Calculated properties

HSE06 hybrid DFT gives orthorhombic PbLa3VO8 [Cmcm] a computed minimum vertical gap between the valence and conduction bands of 4.02 eV, a computed E_gap with SO coupling of 3.89 eV and a computed min. direct gap (incl. SOC) of 3.98 eV.

r2SCAN meta-GGA predicts that AgAl3As2Se2 [P-4m2] has a highest polar LO phonon frequency of 405 cm-1.

HSE06 hybrid DFT gives the Ta–P complex (Ta_Mo–P_S) in 2H-MoS2 a total magnetic moment in charge state 0 of 0 μ_B, a total magnetic moment in charge state -1 of 1 μ_B and a total magnetic moment in charge state -2 of 0 μ_B.

r2SCAN meta-GGA gives orthorhombic LaMgIrIn3 [Pmma] a magnitude of the Mg quadrupole coupling constant of 18.8 MHz and a highest-frequency Mg NQR line of 5.62 MHz.

r²SCAN+rVV10 gives monoclinic SmYNBr3 [C2/m] (remark: 4f levels left out) a ΔE_hull of 3 meV atom⁻¹ and a density ρ of 5.22 g/cm3.

DFT (PBEsol) gives hexagonal Zr3CoNi2Zn3 [P-62m] a lowest optical phonon frequency at Γ (imaginary shown as negative) of 119.5 cm-1.

r²SCAN with spin–orbit coupling predicts that holes in hexagonal CaCuBi [P63/mmc] (remark: The undoped crystal's own electrons and holes change the coefficient by 10 μV/K or more up to 10²⁰ per cm³ at 300 K, up to 10²⁰ at 600 K and up to 10²⁰ at 900 K, and the second set's often at heavier doping and lower temperature too. Those values, of which some even have their sign reversed, hang on the overlap, and on giving electrons and holes the same relaxation time. r2SCAN can close a real gap) has a maximum power factor divided by relaxation time at 300 K of 1.2 ×10¹⁰ W/(m K² s), a maximum power factor divided by relaxation time at 600 K of 4.2 ×10¹⁰ W/(m K² s) and a maximum power factor divided by relaxation time at 900 K of 8.8 ×10¹⁰ W/(m K² s).

r²SCAN+rVV10 predicts that orthorhombic La3SnS2 [Immm] has a plasma frequency ωp of 3.15 eV, a Fermi velocity vF (rms) of 5.33 ×10⁵ m/s, an electrical resistivity times electron MFP of 27.4 ×10⁻¹⁶ Ω m², an ωp,min of 2.79 eV, an ωp,max of 3.42 eV and a resistivity–mean free path product along the best axis of 25.2 ×10⁻¹⁶ Ω m².

r2SCAN meta-GGA gives tetragonal Ni9Ge4B2 [I-42m] an electron occupation of the 3d subshell per nickel atom of 8.9, an occupied Ni 3d band center relative to the Fermi level of -2.45 eV, an electron occupation of the 4s subshell per germanium atom of 1.5, an occupied Ge 4s band center relative to the Fermi level of -9.83 eV, an electron occupation of the 4p subshell per germanium atom of 3.0 and an occupied Ge 4p band center relative to the Fermi level of -4.61 eV.

r2SCAN meta-GGA predicts that CuZnGaSe3 [Cm] (at 300 K) has a median MFP of heat-carrying phonons of 130 nm, a median phonon group velocity (heat-carrying modes) of 2.4 km/s and a median τ of heat-carrying phonons of 54 ps.

r²SCAN+rVV10 gives trigonal ordered Cs0.5Na0.5AgPo [P-3m1] a ΔE_hull of 15 meV atom⁻¹, an E_coh of 2.75 eV/atom, a density ρ of 6.80 g/cm3 and a formation energy with SOC of -0.501 eV/atom.

r2SCAN meta-GGA gives monoclinic NiRhB [C2/m] a C46 of 4.6 GPa.